L12 TaCo3 (Pm-3m), +1.5% biaxial strain in the (001) plane by vdW-DF3-opt1 -> lowest zone-centre optic mode frequency (negative when imaginary) 161.8 cm-1
Ge2NbO8Sc (I-4m2, No. 119) by PET-OMat-S (machine-learned potential) -> lowest zone-centre optic mode frequency (negative when imaginary) 110.6 cm-1, mean phonon thermal conductivity κph at a temperature of 300 K 8.027 W/(m K), κ_lat ⊥ c at room temperature 7.360 W/(m K), c-axis lattice thermal conductivity at room temperature 9.361 W/(m K), isotropic average of the lattice thermal conductivity tensor at room temperature in the absence of isotopic disorder 8.083 W/(m K)
F6NiSn (R-3, No. 148), pressurized to 2.5 GPa by MACE-MPA-0 (machine-learned potential) -> lowest zone-centre optic mode frequency (negative when imaginary) 153.8 cm-1
AlB3GaN5 (R3m, No. 160) by PET-OMAD-S (machine-learned potential) -> lowest zone-centre optic mode frequency (negative when imaginary) 153.4 cm-1
MoRuTaV (P4mm, No. 99), +1.5% (100) biaxial strain by PET-MAD-S 1.6 (machine-learned potential) -> lowest zone-centre optic mode frequency (negative when imaginary) 120.7 cm-1
Sn2GeS5Se (P3m1), on the lattice of Sn2PtS5Se by r2SCAN+rVV10 -> lowest zone-centre optic mode frequency (negative when imaginary) 26.12 cm-1
NiAs-type ScTe (P6_3/mmc, No. 194), (11-20)-plane biaxial strain: +2%, cell clamped out of plane by MACE-MPA-0 (machine-learned potential) -> lowest zone-centre optic mode frequency (negative when imaginary) 100.1 cm-1
O6TiZn2Zr (R3, No. 146) by SevenNet-l3i5+D3(BJ) (machine-learned potential) -> lowest zone-centre optic mode frequency (negative when imaginary) 97.94 cm-1
BaMnOP2Ti (Pmmm, No. 47) by PBEsol -> lowest zone-centre optic mode frequency (negative when imaginary) -149.1 cm-1
Al2Mg2S2Se3 (P-3m1, No. 164), -4.5% uniaxial strain parallel to [1-100] by PBEsol+D4+SOC -> lowest zone-centre optic mode frequency (negative when imaginary) 35.22 cm-1
BiSSb3Te5 (Pm, No. 6), +1.2% uniaxial strain parallel to [001] by r2SCAN+D3(BJ) -> lowest zone-centre optic mode frequency (negative when imaginary) 33.27 cm-1
CdNa2S4Sn (I-4, No. 82), sheared by +1.12% between the [110] and [001] axes by r2SCAN -> lowest zone-centre optic mode frequency (negative when imaginary) 73.09 cm-1, average ε∞ 4.150, direction-averaged n(0) 2.037